Calculated properties

| Crystal | Symmetry | Functional | Remark | Bulk over shear modulus | Longitudinal sound speed [km/s] | Transverse sound speed [km/s] | Mean sound speed [km/s] | Debye temperature [K] | Minimum lattice thermal conductivity [W/(m K)] | experimental value |
|---|---|---|---|---|---|---|---|---|---|---|
| C26H28CoN4O12 | P-1 | r2SCAN+rVV10 | - | 2.52 | 4.39 | 2.23 | 2.50 | 352 | 1.1 | - |
| CaLa5Zn4 | P4/mmm | r2SCAN meta-GGA | metallic, and in good metals electrons carry most of the heat | 1.79 | 3.33 | 1.88 | 2.09 | 202 | 0.41 | - |
| SbP2O7 | P21/c | r2SCAN meta-GGA | - | 1.36 | 5.12 | 3.12 | 3.44 | 432 | 1.1 | - |
| Nb3Rh2Au | P4/mmm | r2SCAN meta-GGA | metallic, and in good metals electrons carry most of the heat | 2.88 | 5.24 | 2.55 | 2.87 | 337 | 0.90 | - |
| Ba2CuZnO4 | P4/mmm | r2SCAN meta-GGA | - | 2.81 | 4.43 | 2.18 | 2.44 | 280 | 0.73 | - |
| Sr4SnSi3 | Pmm2 | r2SCAN meta-GGA | metallic, and in good metals electrons carry most of the heat | 1.40 | 4.67 | 2.82 | 3.12 | 300 | 0.60 | - |
| MnC10O2N8H8 | P-1 | r2SCAN+rVV10 | - | 2.13 | 4.14 | 2.23 | 2.48 | 336 | 0.99 | - |
| Fe2Pt9In | P4/mmm | r2SCAN meta-GGA | metallic, and in good metals electrons carry most of the heat | 2.91 | 4.37 | 2.12 | 2.39 | 287 | 0.78 | - |
| Nb6VRh | I4/mmm | r2SCAN meta-GGA | metallic, and in good metals electrons carry most of the heat | 3.02 | 5.49 | 2.63 | 2.96 | 343 | 0.91 | - |
| Sr3Au3Al2 | Cmcm | r2SCAN meta-GGA | metallic, and in good metals electrons carry most of the heat | 2.45 | 3.04 | 1.56 | 1.75 | 176 | 0.39 | - |
| ZrPd2Zn | Pmmn | r2SCAN meta-GGA | metallic, and in good metals electrons carry most of the heat | 3.67 | 4.75 | 2.13 | 2.40 | 283 | 0.79 | - |
| PrEuCuS3 | Pnma | r2SCAN meta-GGA | - | 1.76 | 4.63 | 2.63 | 2.93 | 313 | 0.71 | - |
| AgMo6S8 | R-3 | r2SCAN meta-GGA | metallic, and in good metals electrons carry most of the heat | 2.65 | 4.64 | 2.32 | 2.61 | 295 | 0.74 | - |
| CuZnCr4S8 | F-43m | r2SCAN meta-GGA | metallic, and in good metals electrons carry most of the heat | 2.63 | 5.98 | 3.00 | 3.37 | 386 | 0.99 | - |
| Mn2GaCr3S8 | R-3m | r2SCAN meta-GGA | - | 2.34 | 6.04 | 3.15 | 3.53 | 396 | 0.98 | - |
| C20H32Ag2N6O6P2 | P-1 | r2SCAN+rVV10 | - | 3.11 | 3.87 | 1.84 | 2.07 | 297 | 0.98 | - |
| ZrVB2 | Amm2 | r2SCAN meta-GGA | metallic, and in good metals electrons carry most of the heat | 1.26 | 8.29 | 5.15 | 5.67 | 751 | 2.0 | - |
| KEuP3O9 | P-6c2 | r2SCAN meta-GGA | - | 3.39 | 4.21 | 1.93 | 2.18 | 258 | 0.71 | - |
| InSnVF6 | P1 | r2SCAN+U+rVV10 | - | 2.13 | 2.99 | 1.61 | 1.80 | 214 | 0.55 | - |
| Mo2SbSe2 | P21/m | r2SCAN meta-GGA | metallic, and in good metals electrons carry most of the heat | 1.59 | 4.51 | 2.64 | 2.93 | 319 | 0.73 | - |
| GdBi2O4Cl | P4/mmm | r2SCAN meta-GGA | - | 1.98 | 3.93 | 2.16 | 2.41 | 278 | 0.69 | - |
| VO2(B) | C2/m | r2SCAN+U | - | 2.84 | 8.06 | 3.95 | 4.43 | 587 | 1.8 | VO2 (phase not stated): Debye temperature 700 K (powder, calorimetric, insulating phase, evaluated at 150 K) |
| Mg2WMoN4 | P-6m2 | r2SCAN meta-GGA | - | 1.30 | 8.16 | 5.02 | 5.54 | 775 | 2.2 | - |
| Sr2Ag3Ga2 | Cmcm | r2SCAN meta-GGA | metallic, and in good metals electrons carry most of the heat | 2.62 | 3.42 | 1.72 | 1.93 | 199 | 0.46 | - |
| SrV4O8 | C2/m | r2SCAN+U | - | 2.05 | 5.90 | 3.21 | 3.58 | 446 | 1.2 | - |
| NbWMn4 | P-3m1 | r2SCAN meta-GGA | metallic, and in good metals electrons carry most of the heat | 1.13 | 5.20 | 3.31 | 3.64 | 449 | 1.1 | - |
| AgPt2Se3 | P-3m1 | r2SCAN meta-GGA | - | 2.83 | 3.08 | 1.51 | 1.69 | 183 | 0.45 | - |
| Sc2CuZn2 | C2/m | r2SCAN meta-GGA | metallic, and in good metals electrons carry most of the heat | 3.54 | 4.71 | 2.14 | 2.41 | 276 | 0.74 | - |
| Ta9O21(PO4) | I-4 | r2SCAN meta-GGA | - | 2.24 | 6.57 | 3.48 | 3.89 | 488 | 1.3 | - |
| NaCo(SO4)F·2H2O | P21/m | r2SCAN+U | - | 2.19 | 5.17 | 2.76 | 3.08 | 430 | 1.3 | - |
| Co2Ir | Immm | r2SCAN meta-GGA | metallic, and in good metals electrons carry most of the heat | 2.14 | 5.16 | 2.77 | 3.09 | 398 | 1.1 | - |
| Ca2MnGaO5 | Pnma | r2SCAN+U | - | 2.47 | 7.01 | 3.59 | 4.03 | 520 | 1.5 | - |